With MACE-MPA-0 (machine-learned potential), we obtain for Mn2 Pd1 Ti3 (P4/mmm, #123) (remark: without LO-TO splitting) a top optical phonon of 280 cm-1. With r2SCAN, we obtain for Cs3Mn2InBr9 (P-3m1) a magnon bandwidth of 29 meV. Calculations on Al1 Ge1 O6 Ta1 (P4₂nm, #102) (uniaxial strain ∥ [001]: +3%, transverse dimensions constant) with r2SCAN0 yield a computed band gap of 4.68 eV. Calculations on Ac1 I1 Mg1 O6 (P312, #149) with r2SCAN yield an energy above hull of 0.0 meV/atom, a cohesive energy of 4.65 eV/atom, a density of 6.17 g/cm³ and a formation energy with spin-orbit coupling of -2.027 eV/atom. With r2SCAN, we obtain for the F48 In8 P7 Rh1(110) surface (P1, #1) (remark: perhaps lowered by a distortion) a surface energy of 0.12 J/m2. Calculations on the Cs1 Mo1 O6 Te1(112̄0) surface (P312, #149) (slab thickness = 5.4 Å) with r2SCAN (remark: doubtful) yield a density of states within about 0.2 eV of the Fermi level of 0.038 states/eV per atom. With r2SCAN, we obtain for Y3BiO7 (Cmcm) (at 300 K) a frequency below which heat is carried in 100 nm grains (50%) of 66 cm-1 and a frequency below which heat is carried in 100 nm grains (90%) of 336 cm-1. With r2SCAN, we obtain for Ba1 Ge2 Pt2 (I4/mmm, #139) a states at the Fermi level per eV per atom of its element (Ba 5d) of 0.53, a states at the Fermi level per eV per atom of its element (Pt 5d) of 0.22, a states at the Fermi level per eV per atom of its element (Ge 4s) of 0.031 and a states at the Fermi level per eV per atom of its element (Ge 4p) of 0.45. With r2SCAN+rVV10, we obtain for the body-centered tetragonal In(110)/InSe(0001) (P6̄m2) interface a shortest distance across of 3.39 Å and an interface dipole of -0.245 eV. With HSE06+SOC, we obtain for hole carriers in Ir1 Sb2 (P2₁/c, #14) a highest power factor over relaxation time (300 K) of 15 ×10¹⁰ W/(m K² s), a highest power factor over relaxation time (600 K) of 36 ×10¹⁰ W/(m K² s) and a highest power factor over relaxation time (900 K) of 65 ×10¹⁰ W/(m K² s). With a learned potential, we obtain for amorphous Si79Sc21 oxide a density of 2.425 g/cm³, a number density of 68.252 atoms/nm³ and a mean coordination of the cations of 4.247. Calculations on a Cl_O center in In6 O12 W1 (R3̄, #148) (18f lattice site located at 0.02, 0.18, 0.88) with r2SCAN with HSE06 band edges (remark: further charges may be stable) yield a transition level above valence band (+1/0) of 3.51 eV. Calculations on CsHgInI4 (P21/m) with r2SCAN+rVV10 yield a mean Bader basin volume (Cs) of 40.9 Å³, a mean Bader basin volume (Hg) of 44.0 Å³, a mean Bader basin volume (In) of 21.7 Å³ and a mean Bader basin volume (I) of 52.0 Å³. Calculations on Ni7Au2 (P-31m) with r2SCAN yield an absorption of a small sphere in water (400 to 700 nm) of 18 μm²/μm³ and an absorption of a small sphere in water (700 to 1350 nm) of 3.5 μm²/μm³. Calculations on La2NiCoO6 (P21/c) with r2SCAN+U yield an elastic constant (C44) of 54.8 GPa, an elastic constant (C55) of 83.1 GPa, an elastic constant (C66) of 74.5 GPa, an elastic constant (C15) of -1.6 GPa, an elastic constant (C25) of 6.7 GPa and an elastic constant (C35) of -6.9 GPa. Calculations on Al1 N1 Ti2 (R3m, #160) with r2SCAN yield a states at the Fermi level per eV per atom of its element (Ti 3d) of 0.72, a states at the Fermi level per eV per atom of its element (Al 3p) of 0.14 and a states at the Fermi level per eV per atom of its element (N 2p) of 0.037. With PET-OMat-S (machine-learned potential), we obtain for Co1 In1 Ni4 (Pm, #6) a bulk modulus of 159 GPa. With r2SCAN with HSE06 band edges, we obtain for a v_O center in double perovskite Ca₃TeO₆ (Wyckoff position 4e (0.17, 0.18, 0.45), at the chemical potential limit most favorable to the defect) (remark: further charges may be stable) a formation energy with Fermi level in mid gap of 1.69 eV. With r2SCAN, we obtain for Cu1 S3 Sc1 Sn1 (P2₁/m, #11) an elastic constant (C46) of 2.2 GPa. With r2SCAN+rVV10, we obtain for AgInTe2 (P-4m2) an energy above hull of 10 meV/atom, a cohesive energy of 3.02 eV/atom, a density of 5.94 g/cm³ and a formation energy with spin-orbit coupling of -0.309 eV/atom. As measured, AgInTe2 (I-42d) has a cohesive energy of 2.68 eV per atom (heat of atomization) and a formation enthalpy of -0.3187 eV/atom. As measured, AgInTe2 (chalcopyrite, I-42d) has a density of 6.12 g/cm³ (X-ray). With PBEsol, we obtain for γ''-NbNi₃ (under uniaxial strain of +1% in the [001] direction) a density of states within about 0.2 eV of the Fermi level of 0.412 states/eV per atom, a mean Fermi velocity of 4.063 10⁵ m/s, an energy relative to the unstrained cell of 0.765 meV/atom and a uniaxial stress, positive in tension of 2.234 GPa. With PBEsol+D3(BJ), we obtain for Cd1 F6 Sn1 (P312, #149) (at the lattice parameters of MgSnF₆) a computed band gap of 3.72 eV. With r2SCAN, we obtain for CoRuIr (Cmcm) a quadrupole coupling size (Ru) of 15.9 MHz and a highest NQR line (Ru) of 4.40 MHz. Calculations on Au4 Ni1 (I4/mmm, #139) with r2SCAN yield a density of 17.48 g/cm³, a mean distance to the nearest neighbour of 2.739 Å, a lattice constant a of 2.937 Å, a lattice constant c of 18.66 Å and a mean distance from the Ni site to its 12 nearest neighbours of 2.732 Å. Calculations on Cd1 Mg2 S4 Zn1 (R3m, #160) with sX-LDA yield a volume of 17.3 Å³/atom. With HSE06, we obtain for Cd2 Hg4 S3 Se3 (P1, #1) (biaxial ε∥ = -1%, (010) plane) a computed band gap of 0.65 eV. With r2SCAN+U, we obtain for KFe3(SO4)2(OH)6 (R-3m) a rms displacement along one axis at 298 K (K) of 0.125 Å, a rms displacement along one axis at 298 K (Fe) of 0.080 Å, a rms displacement along one axis at 298 K (H) of 0.156 Å, a rms displacement along one axis at 298 K (S) of 0.080 Å and a rms displacement along one axis at 298 K (O) of 0.102 Å. With r2SCAN+rVV10, we obtain for Br3 Ga1 Na1 (P2₁/m, #11) a distance to the next valence band of 0.00 eV. Calculations on Br5 Ca1 Ge1 Rb1 (C2/c, #15) with r2SCAN+SOC yield a valence spin splitting of 0.00 meV, a valence spin splitting coefficient α of 0.00 eV Å, a conduction spin splitting of 0.00 meV and a conduction spin splitting coefficient α of 0.00 eV Å. With r2SCAN+U, we obtain for Mo1 O6 Sr2 V1 (Cmmm, #65) a volume of 12.2 Å³/atom. With r2SCAN+rVV10, we obtain for amorphous Ti80Pb20 oxide (remark: a learned potential made the glass) a Cahill-Pohl minimum thermal conductivity at 300 K of 0.96 W/(m K), a Cahill-Pohl minimum thermal conductivity at high temperature of 1.1 W/(m K), a longitudinal speed of sound of 5.11 km/s and a transverse speed of sound of 2.70 km/s. Calculations on Co6 P4 Y1 (P6̄m2, #187) with r2SCAN yield a largest spin moment within a sphere of 0.78 μB.